tetragonal Hf3Sn [I4/mmm, no. 139] by a learned potential, harmonic, on a structure that the potential relaxed and DFT didn't -> upper edge divided by lower edge of the lowest-frequency gap in the phonon spectrum computed with a machine-learning force field (1 without a gap) 1, zero-point vibrational energy (ZPVE) from a machine-learning interatomic potential 21.1 meV per atom, MLIP vibrational entropy S_vib at 298 K 166.0 J/(mol K)
cubic Zr6Pd16Al7 [Fm-3m, no. 225] by r2SCAN meta-GGA -> ΔE_hull 0.0 meV per atom, crystal binding energy relative to isolated atoms 5.18 eV/atom, N(EF) 0.52 per eV per atom, γ_bare 35.4 mJ/(mol K²), ρ 8.66 g/cm3